Calculated properties

r2SCAN-L predicts that Pt3In (Cmmm) has a volume of the unit cell (8 atoms) of 133.9 Å³.

DFT-PBEsol predicts that Hf4MnPd3 (P4/mmm) has a unit-cell volume (Z = 1) of 136.1 Å³ and a volume per atom of 17.02 Å³.

PBEsol+U gives Mo<sub>6</sub>OSn<sub>2</sub> (Fm-3m) a unit cell volume (Z = 4) of 563.1 Å³ and a volume per atom of 15.64 Å³.

r2SCAN+U gives Ga<sub>2</sub>MnO<sub>6</sub>Sr (Pnma) a cell volume of 513.2 Å³ and a number of atoms in the cell of 40.